the cobalt gallium germanide Co4Ga3Ge in #123 (uniaxial strain ε = -0.5% along [110]) was studied in PBEsol+DMFT, where its γ equals 33.216 mJ/(mol K²).
Within DFT-r2SCAN, the sodium cadmium vanadium oxide NaCdVO4 in #63 is found to have a constant-volume heat capacity at 50 K of 30.8 J/(mol K), a constant-volume heat capacity at 100 K of 70.7 J/(mol K), a constant-volume heat capacity at 200 K of 114.8 J/(mol K), a constant-volume heat capacity at 298 K of 135.8 J/(mol K), a constant-volume heat capacity at 600 K of 161.0 J/(mol K) and a constant-volume heat capacity at 1000 K of 169.4 J/(mol K).
a-Si0.93Zr0.07O0.18N1.21 was studied in r²SCAN+rVV10 (remark: a learned potential made the glass), where its S_vib(300 K) equals 1.29 k_B per atom and its zero-point energy equals 108 meV/atom.
Within PBEsol+DMFT, the (100) facet of lanthanum iron carbide La3FeC3 in #63 (film 8.6 angstroms in thickness) is found to have a γ of 34.090 mJ/(mol K²).
Within PBEsol+DMFT, CrAl5 intermetallic in #189 is found to have a γ of 28.512 mJ/(mol K²).
Within DFT-r2SCAN, Y6C2Te3Se in #12 is found to have a hull distance of 0.0 meV/atom, a cohesive energy per atom of 5.47 eV/atom, a DOS at the Fermi level of 0.40 per eV per atom, an unrenormalised electronic heat capacity coefficient of 11.3 mJ/(mol K²), a ρ_calc of 5.91 g/cm3 and a SOC-corrected formation energy of -1.356 eV/atom.
the calcium gold scandium selenide CaAuScSe3 in #11 was studied in DFT-r2SCAN, where its hull distance equals 84 meV/atom, its cohesive energy per atom equals 4.39 eV/atom, its DOS at the Fermi level equals 0.03 per eV per atom, its unrenormalised electronic heat capacity coefficient equals 0.42 mJ/(mol K²), its ρ_calc equals 6.30 g/cm3 and its SOC-corrected formation energy equals -1.533 eV/atom.
Within r²SCAN+rVV10, GaAlSbAs in R3m is found to have a constant-volume heat capacity at 50 K of 30.0 J/(mol K), a constant-volume heat capacity at 100 K of 57.6 J/(mol K), a constant-volume heat capacity at 200 K of 83.2 J/(mol K), a constant-volume heat capacity at 298 K of 91.6 J/(mol K), a constant-volume heat capacity at 600 K of 97.6 J/(mol K) and a constant-volume heat capacity at 1000 K of 98.8 J/(mol K).
Ta2IrB2 in P4/mbm was studied in DFT-r2SCAN, where its hull distance equals 59 meV/atom, its cohesive energy per atom equals 7.85 eV/atom, its DOS at the Fermi level equals 0.54 per eV per atom, its unrenormalised electronic heat capacity coefficient equals 6.35 mJ/(mol K²), its ρ_calc equals 16.03 g/cm3 and its SOC-corrected formation energy equals -0.768 eV/atom.
Within PBEsol+DMFT, Nb2GaAl3 in R-3m is found to have a γ of 8.646 mJ/(mol K²).
the barium gold nitride Ba5Au2N2 in #12 was studied in r²SCAN+rVV10, where its hull distance equals 60 meV/atom, its cohesive energy per atom equals 3.80 eV/atom, its DOS at the Fermi level equals 0.28 per eV per atom, its unrenormalised electronic heat capacity coefficient equals 5.85 mJ/(mol K²), its ρ_calc equals 6.10 g/cm3 and its SOC-corrected formation energy equals -0.644 eV/atom.
Within r²SCAN+U, the nickel manganese titanium oxide NiMnTi2O6 in #146 is found to have a constant-volume heat capacity at 50 K of 16 J/(mol K), a constant-volume heat capacity at 100 K of 65 J/(mol K), a constant-volume heat capacity at 200 K of 147 J/(mol K), a constant-volume heat capacity at 298 K of 189 J/(mol K), a constant-volume heat capacity at 600 K of 231 J/(mol K) and a constant-volume heat capacity at 1000 K of 242 J/(mol K).
the magnesium vanadium oxide Mg2V2O7 in #12 was studied in DFT-r2SCAN, where its vib. entropy (50 K) equals 13 J/(mol K), its vib. entropy (100 K) equals 47 J/(mol K), its vib. entropy (200 K) equals 129 J/(mol K), its vib. entropy (298 K) equals 200 J/(mol K), its vib. entropy (600 K) equals 359 J/(mol K) and its vib. entropy (1000 K) equals 491 J/(mol K). Measurements on Mg2V2O7 (phase not stated) find a standard entropy of 200.1 J/(mol K) (298 K).
Within DFT-r2SCAN, ZrPdAgZn intermetallic in #216 is found to have a hull distance of 100 meV/atom, a cohesive energy per atom of 3.88 eV/atom, a DOS at the Fermi level of 0.69 per eV per atom, an unrenormalised electronic heat capacity coefficient of 6.52 mJ/(mol K²) and a ρ_calc of 9.07 g/cm3.
HoIrIn in P-62m was studied in DFT-r2SCAN (remark: 4f levels left out), where its hull distance equals 0.0 meV/atom, its DOS at the Fermi level equals 0.59 per eV per atom, its unrenormalised electronic heat capacity coefficient equals 4.17 mJ/(mol K²), its ρ_calc equals 12.5 g/cm3 and its SOC-corrected formation energy equals -0.839 eV/atom.
o-YMnO3 was studied in r²SCAN+U, where its constant-volume heat capacity at 50 K equals 11.0 J/(mol K), its constant-volume heat capacity at 100 K equals 36.5 J/(mol K), its constant-volume heat capacity at 200 K equals 77.5 J/(mol K), its constant-volume heat capacity at 298 K equals 98.0 J/(mol K), its constant-volume heat capacity at 600 K equals 117.0 J/(mol K) and its constant-volume heat capacity at 1000 K equals 121.5 J/(mol K).
Within PBEsol+DMFT, the (101) facet of NiBi4 intermetallic in #125 (film 9.0 angstroms in thickness) is found to have a γ of 6.085 mJ/(mol K²).
Within DFT-r2SCAN, LaSc2Co9 in R-3m is found to have a hull distance of 40 meV/atom, a cohesive energy per atom of 4.65 eV/atom, a DOS at the Fermi level of 0.99 per eV per atom, an unrenormalised electronic heat capacity coefficient of 27.8 mJ/(mol K²) and a ρ_calc of 7.47 g/cm3.
Within PBEsol+DMFT, TiPd intermetallic in #129 is found to have a γ of 4.276 mJ/(mol K²).
the cerium rhodium iridium silicide Ce2RhIr3Si4 in #115 was studied in DFT-r2SCAN, where its hull distance equals 0.0 meV/atom, its cohesive energy per atom equals 6.47 eV/atom, its DOS at the Fermi level equals 0.67 per eV per atom, its unrenormalised electronic heat capacity coefficient equals 15.8 mJ/(mol K²), its ρ_calc equals 10.45 g/cm3 and its SOC-corrected formation energy equals -1.127 eV/atom.
Within DFT-r2SCAN, V3FePt12 intermetallic in #123 is found to have a hull distance of 0.0 meV/atom, a cohesive energy per atom of 5.90 eV/atom, a DOS at the Fermi level of 0.93 per eV per atom, an unrenormalised electronic heat capacity coefficient of 35.2 mJ/(mol K²), a ρ_calc of 17.91 g/cm3 and a SOC-corrected formation energy of -0.453 eV/atom.
Within PBEsol+DMFT, the nickel copper telluride Ni2CuTe6 in #12 is found to have a γ of 12.636 mJ/(mol K²).
Within DFT-r2SCAN, ZnGe(PO4)2 in #12 is found to have a constant-volume heat capacity at 50 K of 24 J/(mol K), a constant-volume heat capacity at 100 K of 68 J/(mol K), a constant-volume heat capacity at 200 K of 143 J/(mol K), a constant-volume heat capacity at 298 K of 191 J/(mol K), a constant-volume heat capacity at 600 K of 257 J/(mol K) and a constant-volume heat capacity at 1000 K of 282 J/(mol K).
the strontium rhodium iridium boride SrRhIrB2 in #119 was studied in DFT-r2SCAN, where its hull distance equals 51 meV/atom, its cohesive energy per atom equals 5.98 eV/atom, its DOS at the Fermi level equals 0.10 per eV per atom, its unrenormalised electronic heat capacity coefficient equals 1.15 mJ/(mol K²), its ρ_calc equals 8.30 g/cm3 and its SOC-corrected formation energy equals -0.628 eV/atom.
Ni3Al intermetallic in #139 was studied in PBEsol+DMFT, where its γ equals 16.252 mJ/(mol K²). Measurements on Ni3Al (Pm-3m) find a Sommerfeld coefficient of 35.732 mJ/(mol K²).
the yttrium nickel telluride Y2NiTe in #63 was studied in DFT-r2SCAN, where its hull distance equals 76 meV/atom, its cohesive energy per atom equals 4.71 eV/atom, its DOS at the Fermi level equals 0.59 per eV per atom, its unrenormalised electronic heat capacity coefficient equals 5.60 mJ/(mol K²), its ρ_calc equals 6.07 g/cm3 and its SOC-corrected formation energy equals -0.918 eV/atom.
Within PBEsol+DMFT, Hf2PdPt3Au2 intermetallic in #21 is found to have a γ of 5.256 mJ/(mol K²).
Within DFT-r2SCAN, NiRhCu14 intermetallic in #38 is found to have a hull distance of 19 meV/atom, a cohesive energy per atom of 4.02 eV/atom, a DOS at the Fermi level of 0.44 per eV per atom, an unrenormalised electronic heat capacity coefficient of 16.8 mJ/(mol K²) and a ρ_calc of 9.44 g/cm3.
the silver aluminum indium oxide Ag2AlInO4 in #12 was studied in PET-OMAD-S (machine-learned potential), where its isotropically averaged linear thermal expansion coefficient (TEC) at 300 K equals 6.892 ×10⁻⁶ K⁻¹, its Gruneisen gamma at 300 K equals 1.058, its heat capacity at 300 K under constant pressure equals 159.12 J/(mol K) and its S(298.15 K) equals 184.24 J/(mol K).
the rhodium tin telluride Rh3SnTe5 in #10 was studied in DFT-r2SCAN, where its hull distance equals 5 meV/atom, its cohesive energy per atom equals 3.92 eV/atom, its DOS at the Fermi level equals 0.37 per eV per atom, its unrenormalised electronic heat capacity coefficient equals 7.92 mJ/(mol K²), its ρ_calc equals 8.32 g/cm3 and its SOC-corrected formation energy equals -0.475 eV/atom.
V2Se3S in #6 was studied in r²SCAN+rVV10, where its hull distance equals 23 meV/atom, its cohesive energy per atom equals 4.41 eV/atom, its DOS at the Fermi level equals 0.37 per eV per atom, its unrenormalised electronic heat capacity coefficient equals 5.28 mJ/(mol K²) and its ρ_calc equals 5.22 g/cm3.
Within DFT-r2SCAN, SrLa2O4 in Fd-3m is found to have a constant-volume heat capacity at 50 K of 34.3 J/(mol K), a constant-volume heat capacity at 100 K of 81.2 J/(mol K), a constant-volume heat capacity at 200 K of 133.7 J/(mol K), a constant-volume heat capacity at 298 K of 153.3 J/(mol K), a constant-volume heat capacity at 600 K of 168.7 J/(mol K) and a constant-volume heat capacity at 1000 K of 172.2 J/(mol K).